compound; space group; system; functional; result; expt.
ZrRaN2; P4/nmm, #129; -; r²SCAN; calculated band-gap energy 1.3 eV; -
Ru5V2TiB2; P4/mbm, #127; -; r²SCAN; "titanium 3d density of states at the Fermi energy per eV per titanium atom 0.13; vanadium 3d density of states at the Fermi energy per eV per vanadium atom 0.38; ruthenium 4d density of states at the Fermi energy per eV per ruthenium atom 0.23; boron 2p density of states at the Fermi energy per eV per boron atom 0.057"; -
Ga5MnHf; P4/mmm, #123; -; r²SCAN; "C11 168 GPa; C12 22.3 GPa; C13 89.6 GPa; C33 151 GPa; C44 60.8 GPa; C66 37.4 GPa"; -
AgCeBaSe3; Cmcm, #63; -; r2SCAN+rVV10; "m*_DOS (electrons) 0.77 m_0; NC (300 K) 1.7e+19 per cm³; E(next same-spin CB) − E(lowest CB) 0.05 eV; ΔE from CBM to opposite-spin CBM 0.12 eV; valence band DOS mass 24 m_0; effective density of states for holes at T = 300 K 2.9e+21 per cm³"; -
TiCdCu2S4; I-42m, #121; -; r²SCAN; formation energy from the elements -0.9 eV per atom; -
Ni2FeGe3; Pnma, #62; (011) face; r²SCAN; surface energy γ 1.6 J/m²; -
Pu2O9P2; Cmce, #64; -; r²SCAN; magnetic moment at the Pu site 3.42 μ_B; -
Sn2Te3; R-3m, #166; -; DFT-LDA; softest optical mode frequency at q = 0 (negative if unstable) 48.75 cm⁻¹; -
SrCoNi2; R-3m; -; r²SCAN; formation energy from the elements 0.0 eV per atom; -
Cs6OTe2; P-3m1; -; DFT-LDA; calculated minimum direct band gap 1.561 eV; -
Hf2TlC; P63/mmc; -; HSE06+SOC; "thermopower S (undoped, a direction, 300 K) 2 μV/K; thermopower S (undoped, a direction, 900 K) 10 μV/K; thermoelectric power of the undoped crystal parallel to the c axis at 300 K -13 μV/K; thermoelectric power of the undoped crystal parallel to the c axis at 600 K -18 μV/K; thermoelectric power of the undoped crystal parallel to the c axis at 900 K -23 μV/K"; -
NpAgCs2O6; I4/mmm, #139; -; r²SCAN; "hole eff. mass (ab plane) 1.7 m_0; effective hole mass along the crystallographic c axis 26 m_0"; -
CsK2ScP2O8; P-3m1, #164; positive charge carriers (holes); r2SCAN+SOC; "peak τ-scaled power factor σS²/τ at 300 K 24 ×10¹⁰ W/(m K² s); peak τ-scaled power factor σS²/τ at 600 K 29 ×10¹⁰ W/(m K² s); peak τ-scaled power factor σS²/τ at 900 K 28 ×10¹⁰ W/(m K² s)"; -
stannic fluoride; I4/mmm, #139; -; HSE; "high-frequency dielectric constant ε∞ 2.29; refractive index n 1.51; Δn 0.009; sub-bandgap reflectance 0.042; electronic polarizability 4.55 Å³ per formula unit"; -
Ga3Zn4CuBa2; P-4m2, #115; -; r²SCAN; "hyperbolic window width 0.00 eV; absorptive part ε2 of the interband dielectric function averaged from 800 to 2500 nm 35"; -
InZn2AgS4; I-4, #82; -; HSE; "calculated minimum direct band gap 2.10 eV; calculated band gap including spin-orbit coupling 2.09 eV; mass density 4.51 g/cm³; E_compound − E_competing phases 13 meV atom⁻¹"; Ag0.5In0.5ZnS2 (alloy): optical gap 1.95 eV (solid solution of ZnS and AgInS2)
Pb5S2SeTe2; R-3m, #166; -; r²SCAN; "mass density 7.862 g/cm³; mean nearest-neighbour (NN) spacing 3.084 angstrom; unit cell dimension a 4.411 angstrom; cell parameter along the c axis 53.95 angstrom; average nearest-neighbor distance at the 6-coordinate Pb site 3.120 angstrom"; -
Sr6CuC2N7; P2_1/c, #14; conduction-band electrons; HSE06+SOC; "S (600 K, doping 1e+18 cm⁻³) -622 μV/K; S (600 K, doping 1e+19 cm⁻³) -424 μV/K; S (600 K, doping 1e+20 cm⁻³) -235 μV/K; S (600 K, doping 1e+21 cm⁻³) -86 μV/K"; -
ZrPd7As2; I4/mmm; -; r²SCAN; density of states at the Fermi level 0.45 per eV per atom; -
YCoAl2; Cmcm; -; r²SCAN; "reflectivity (450 nm) 54 %; reflectivity (550 nm) 51 %; reflectivity (633 nm) 51 %; reflectivity (650 nm) 52 %"; -
Lu3Ir; Pnma; -; r²SCAN; volume per atom 25 Å³ per atom; -
CrSmS3; Pnma, #62; for T = 600 K; r²SCAN; "median group velocity of heat-carrying phonons along the direction of lowest thermal conductivity 1.9 km/s; median relaxation time τ of the heat carriers in the most thermally resistive direction 6.3 ps"; -
HgNi4Hf; F-43m, #216; -; SCAN; average DOS within approximately ±0.4 eV of the Fermi level 0.695 states/eV per atom; -
KAs; P2_12_12_1, #19; -; HSE; "high-frequency dielectric constant ε∞ 6.23; refractive index n 2.50; Δn 0.673; sub-bandgap reflectance 0.183; electronic polarizability 9.25 Å³ per formula unit"; -
SnAg2La3; Cmmm, #65; -; r²SCAN; "La-projected spin moment magnitude from a calculation with spin-orbit coupling 0.15 μ_B; total spin magnetic moment with spin-orbit coupling 0.95 μB per formula unit"; -
Ti3Mn2S8; C2/m, #12; -; r²SCAN; "effective mass of holes in a direction inclined at 29° to [101] 1.8 m_0; hole effective mass along [010] 2.1 m_0; effective mass of holes in a direction inclined at 6° to [10−1] 3.5 m_0"; -
BiAu4Ba2Sb3; P-4m2, #115; -; r2SCAN+rVV10; "barium 5d density of states at the Fermi energy per eV per barium atom 0.28; gold 5d density of states at the Fermi energy per eV per gold atom 0.15; bismuth 6s density of states at the Fermi energy per eV per bismuth atom 0.035; bismuth 6p density of states at the Fermi energy per eV per bismuth atom 0.63; antimony 5s density of states at the Fermi energy per eV per antimony atom 0.031; antimony 5p density of states at the Fermi energy per eV per antimony atom 0.57"; -
Rb2Si2S5; C2/c, #15; -; r2SCAN+rVV10; K0 18 GPa; -
ZrTa5C5; C2/m; -; r²SCAN; "imaginary dielectric function ε2 (interband only) at 3 eV 13; imaginary dielectric function ε2 (interband only) at 5 eV 11"; -
vanadium monoboride; I4_1/amd, #141; -; r²SCAN; "shear modulus μ 245 GPa; E-modulus 573 GPa; Poisson's ratio 0.17; mass density 5.72 g/cm³; K 289 GPa; universal elastic anisotropy index 0.08"; VB (Cmcm): density 5.6 g/cm³
AgY4TeSe2; P2/m, #10; -; r2SCAN+rVV10; volume per atom 26 Å³ per atom; -
HfBiCa2O6; R3, #146; -; r²SCAN; "slope of Eg versus pressure 0.6 meV/GPa; calculated slope of Eg versus the natural logarithm of volume -0.07 eV; calculated rate of change of the minimum vertical gap with the natural logarithm of volume -0.19 eV; log-log slope of magnetic moment versus volume 0.13; K 129 GPa"; -